At the r2SCAN+U level, VSi2O6 in P-1 shows a volume of the unit cell (Z = 2) of 222.8 Å³.
At the r2SCAN level, Pb2TiSnO6 in I4mm shows a volume of the conventional unit cell of 260.2 Å³, a number of atoms in the cell of 20 and a volume per atom of 13.01 Å³.
At the r2SCAN level, calcium metaborate in Cccm shows a volume of the unit cell of 268.8 Å³ and a number of atoms in the cell of 28.
According to r2SCAN, Y2Cu2GeSn in P3m1 has a unit cell volume of 121.0 Å³ and a number of formula units Z of 1.
According to r2SCAN+rVV10, YZr2Ni2 in I4/mmm has a conventional cell volume of 197.9 Å³ and a number of formula units Z of 2.
According to GFN1-xTB (tight binding), NbMoS4 in Cm (remark: doubtful: it relaxed to a cell whose proportions differ from the given one's by over 8%) has a conventional cell volume (Z = 2) of 198.4 Å³.
At the PET-MAD-S 1.6 (machine-learned potential) level, Sc2Ru3Ga in Cmmm shows a unit cell volume of 183.7 Å³ and a number of formula units Z of 2.
According to r2SCAN, TaVGaC in P-6m2 has a volume of the conventional unit cell (Z = 2) of 104.6 Å³.
At the PBE level, VTiGe2 in Cmmm shows a unit cell volume (Z = 2) of 123.0 Å³.
At the r2SCAN+rVV10 level, manganese distannide in I4/mcm shows a cell volume V of 247.8 Å³ and a number of formula units Z of 4.
At the PBEsol level, In2Ga3AlAs6 in P3m1 shows a volume of the conventional unit cell (12 atoms) of 294.6 Å³ and a volume per atom of 24.55 Å³.
At the PBEsol level, Ir4CoRu4 in Imm2 shows a volume of the conventional unit cell (18 atoms) of 239.8 Å³ and a volume per atom of 13.32 Å³.
At the PBEsol+D3 level, Au in Im-3m shows a cell volume V of 33.98 Å³ and a number of atoms in the cell of 2.
According to r2SCAN, CoPd4Ni2Ag in P4mm has a volume of the unit cell of 109.9 Å³ and a number of formula units Z of 1.
At the PBEsol level, CsKLa2O4 in C2/m shows a cell volume V (16 atoms) of 312.5 Å³ and a volume per atom of 19.53 Å³.
At the PBEsol level, ZrTiSi2 in Pmc21 shows a unit cell volume (8 atoms) of 128.0 Å³ and a volume per atom of 16.00 Å³.